{"formula": "Ba2BiF2", "sg": "I4/mmm", "xc": "r2SCAN+rVV10", "resistivity scaling figure of merit ρ0 × λ [10⁻¹⁶ Ω m²]": 31.2, "resistivity–mean free path product along the most favorable axis [10⁻¹⁶ Ω m²]": 20.8, "spin polarization of the current (negative for minority spin) [%]": 0.00}
{"formula": "MoPt3Si4", "sg": "Pnma", "xc": "DFT (r2SCAN)", "resistivity scaling figure of merit ρ0 × λ [10⁻¹⁶ Ω m²]": 29.7, "resistivity–mean free path product along the most favorable axis [10⁻¹⁶ Ω m²]": 22.9, "worst-axis ρλ product [10⁻¹⁶ Ω m²]": 59.0, "spin polarization of the current (negative for minority spin) [%]": 0.00}
{"formula": "AlTi4N3", "sg": "P63/mmc", "xc": "DFT (r2SCAN)", "resistivity scaling figure of merit ρ0 × λ [10⁻¹⁶ Ω m²]": 53.8, "resistivity–mean free path product along the most favorable axis [10⁻¹⁶ Ω m²]": 50.9, "worst-axis ρλ product [10⁻¹⁶ Ω m²]": 55.4, "spin polarization of the current (negative for minority spin) [%]": 0.00}